crystalline Mo3VC4 on a ZrO2 substrate, with 4.5 O/nm² at the interface / r²SCAN with HSE06 band edges (remark: a learned potential made the glass; doubtful) / hole injection barrier: 3.775 eV
MgSnAs2 in Pna21, orthorhombic / HSE06 hybrid DFT / calculated band gap Eg: 1.33 eV
PdSiF6 in R-3 / r2SCAN meta-GGA / Pd root mean square displacement (1D RMSD) at 0 K: 0.037 angstrom / Si root mean square displacement (1D RMSD) at 0 K: 0.042 angstrom / F root mean square displacement (1D RMSD) at 0 K: 0.060 angstrom
ZrNBr in R-3m, rhombohedral, at T = 600 K / r²SCAN+rVV10 / lattice component of thermal conductivity (κl): 6.3 W m⁻¹ K⁻¹ / κ_lat without phonon-isotope scattering: 6.4 W m⁻¹ K⁻¹ / lattice thermal conductivity κL for 100 nm grains: 4.8 W m⁻¹ K⁻¹ / lattice thermal diffusivity αL: 3.0 mm²/s / CV/V: 2.09 MJ/(m³ K) / anharmonic phonon line width in % of frequency (heat-capacity-weighted average): 2.3
ordered Ga0.5Al1.5O3 in P-1, triclinic, Mg_Ga center / HSE06 hybrid DFT (remark: further charges may be stable) / full width at half maximum of the emission band at 300 K for electron capture at charge 0: 0.81 eV
PdO2 in P-3m1, on the lattice of NiO2 / DD-r²SCANH / calculated band gap Eg: 2.13 eV
FeCoSe in P-3m1, trigonal / PBEsol+DMFT / largest local d moment surviving at long times in the paramagnet: 2.400 μ_B / maximum equal-time d-shell moment: 2.664 μ_B
Ba2GaBiAs in P21/m, monoclinic / r²SCAN+rVV10 / DOS(EF) (with SOC): 0.46 per eV per atom
TiAl3(001) grown on MnPt(110) / r²SCAN+rVV10 / work of separation: 4.83 J m⁻² / minimum distance across the interface d_min: 2.59 angstrom / Φ(TiAl3) − Φ(MnPt): -0.37 eV
Bi4Cu8O4S7 in I-4m2, tetragonal / r²SCAN+rVV10 / mass density: 7.44 g/cm^3 / energy relative to competing phases: 10 meV atom⁻¹ / energy of cohesion: 3.95 eV per atom / total density of states (TDOS) at EF: 0.27 per eV per atom
ZrO2 in Pca21, orthorhombic, Cu_Zr center / DD-RSH-CAM (remark: further charges may be stable) / (+/0) level relative to the valence band maximum: 1.76 eV / (+/0) level's depth below the conduction band minimum: 4.68 eV / (0/2-) level relative to the valence band maximum: 1.79 eV / (0/2-) level's depth below the conduction band minimum: 4.65 eV
Gd3Mg3PtGe2 in P-62m, hexagonal / r2SCAN meta-GGA / magnitude of e²qQ/h at the Mg site: 5.04 MHz / highest-frequency Mg NQR line: 1.39 MHz / principal EFG component Vzz at the Ge site: -5.30 ×10²¹ V/m² / Ge-site field-gradient asymmetry parameter: 0.04 / magnitude of e²qQ/h at the Ge site: 25.1 MHz / highest-frequency Ge NQR line: 4.18 MHz